compound & space group & method & result \\
\hline
Ga$_{4}$SrLi & #191 & DFT-r2SCAN & volumetric mass density 5.06 g cm⁻³; signed distance to the hull of all other phases (positive above) 30 meV atom⁻¹; energy of cohesion 2.90 eV atom⁻¹; DOS(E$_{F}$) 0.32 per eV per atom \\
Zr$_{2}$CsAs$_{3}$ & #166 & DFT-r2SCAN & volumetric mass density 5.70 g cm⁻³; signed distance to the hull of all other phases (positive above) 190 meV atom⁻¹; energy of cohesion 4.34 eV atom⁻¹; DOS(E$_{F}$) 0.17 per eV per atom \\
InGaSe & P-3m1 & r2SCAN+rVV10 & volumetric mass density 5.64 g cm⁻³; signed distance to the hull of all other phases (positive above) 60 meV atom⁻¹; energy of cohesion 3.18 eV atom⁻¹; DOS(E$_{F}$) 0.09 per eV per atom \\
FeAg$_{8}$Sb$_{7}$S$_{8}$ & #8 & r2SCANh & volumetric mass density 5.29 g cm⁻³; signed distance to the hull of all other phases (positive above) 123 meV atom⁻¹ \\